Simulation summary

Formula & Space group & Method & Result \\
\hline
GaInO₃ & #148 & GGA-PBEsol & cell volume V (hexagonal axes) 336.0 Å³; number of atoms in the cell 30 \\
SrPd2SnP & I4mm & MACE-MPA-0 (machine-learned potential) & cell volume V 211.5 Å³; number of formula units Z 2 \\
Sr₂CeZrO₆ & #14 & r²SCAN & cell volume V (Z = 2) 298.2 Å³; volume per atom 14.91 Å³ \\
TmPaGe₂O₈ & #119 & r²SCAN & cell volume V 310.8 Å³; number of atoms in the cell 24; volume per atom 12.95 Å³ \\
ordered InAs₀.₂₅Sb₀.₇₅ & #115 & GGA-PBEsol & cell volume V (8 atoms) 263.8 Å³ \\
MoTi₅C₄Si₂ & #156 & GGA-PBEsol & cell volume V (12 atoms) 140.1 Å³; volume per atom 11.68 Å³ \\
Sc₄ZrPd₅ & #123 & r²SCAN & cell volume V (Z = 1) 180.0 Å³; volume per atom 18.00 Å³ \\
BiSbSe₂Te & #160 & PBE+D3(BJ) & cell volume V (hexagonal axes) 432.1 Å³; number of atoms in the cell 15 \\
KGaGeO4 & P63 & MACE-MPA-0+D3(BJ) (machine-learned potential) & cell volume V 226.8 Å³; number of atoms in the cell 14; volume per atom 16.20 Å³ \\
In₂GaBNP₃ & #1 & HSE & cell volume V 139.5 Å³; number of formula units Z 1 \\
C₈H₈Cl₄N₄Zn & #63 & r2SCAN+rVV10 & cell volume V (100 atoms) 1183 Å³ \\
YOs₂Ge₂ & #139 & r²SCAN & cell volume V 177.5 Å³; number of formula units Z 2 \\
Zr₄Zn₁₂H & #12 & r²SCAN & cell volume V (Z = 2) 517.8 Å³ \\
Pd₂In & #2 & SevenNet-0 (machine-learned potential) & cell volume V (6 atoms) 102.8 Å³ \\
KCuRu₂O₆ & #12 & r2SCAN+rVV10 & cell volume V 283.2 Å³; number of formula units Z 2 \\
Cu₃Co & #221 & r²SCAN & cell volume V 46.28 Å³; number of atoms in the cell 4 \\